DFT results

Zr4TaFe5 [P4/mmm, no. 123] by r2SCAN -> electrons per atom (filled shells, Zr 4d) 3.2, band centre from the Fermi level (filled shells, Zr 4d) -2.20 eV, electrons per atom (filled shells, Ta 5d) 4.0, band centre from the Fermi level (filled shells, Ta 5d) -2.68 eV, electrons per atom (filled shells, Fe 3d) 6.9, band centre from the Fermi level (filled shells, Fe 3d) -1.73 eV